Calculated properties

MgCdO2 in R3m, at 4 GPa / DFT-r2SCAN (remark: doubtful) / mean electronic dielectric constant ε∞: 3.967 / polarization-averaged long-wavelength refractive index: 1.992
cubic Li3SbS4 in No. 215, +1% equibiaxial strain in (001) / DFT-PBEsol (remark: doubtful) / mean electronic dielectric constant ε∞: 4.694 / polarization-averaged long-wavelength refractive index: 2.167
cubic TiAuAl in No. 216 / EV93 (remark: doubtful) / mean electronic dielectric constant ε∞: 25.10 / polarization-averaged long-wavelength refractive index: 5.010
tetragonal AgCuAl2Te4 in No. 82, (100) plane strained biaxially by +3%, remaining dimensions unchanged / DFT-r2SCAN (remark: doubtful) / mean electronic dielectric constant ε∞: 8.241 / polarization-averaged long-wavelength refractive index: 2.871
monoclinic Fr2Na3BrCl4 in No. 8 / DFT-PBEsol / mean electronic dielectric constant ε∞: 2.700 / polarization-averaged long-wavelength refractive index: 1.643
cubic Fr2AgInCl6 in No. 225 / r2SCAN+D3(BJ) / mean electronic dielectric constant ε∞: 3.494 / polarization-averaged long-wavelength refractive index: 1.869 / double refraction (ne − no): 0.000
rhombohedral Ag2MgSnCl6 in No. 146 / AK13 / mean electronic dielectric constant ε∞: 3.296 / polarization-averaged long-wavelength refractive index: 1.815 / double refraction (ne − no): -0.022
BeCd4SeTe4 in Imm2 / DFT-PBEsol (remark: doubtful) / mean electronic dielectric constant ε∞: 8.600 / polarization-averaged long-wavelength refractive index: 2.933
orthorhombic K2Pd3Se4 in No. 69 / r2SCAN+D3(BJ) (remark: doubtful) / mean electronic dielectric constant ε∞: 7.834 / polarization-averaged long-wavelength refractive index: 2.799
orthorhombic SeO2 in No. 43 / DFT-PBEsol / mean electronic dielectric constant ε∞: 5.157 / polarization-averaged long-wavelength refractive index: 2.271 [lab value: SeO2 (P42/mbc): refractive index 1.76 (at 589 nm)]
Ba3Sn2O7 in Cmmm / r2SCAN+D3(BJ) / mean electronic dielectric constant ε∞: 4.087 / polarization-averaged long-wavelength refractive index: 2.022
MgZn2Ga2O6 in R3m / r2SCAN+D3(BJ) / mean electronic dielectric constant ε∞: 3.784 / polarization-averaged long-wavelength refractive index: 1.945 / double refraction (ne − no): -0.020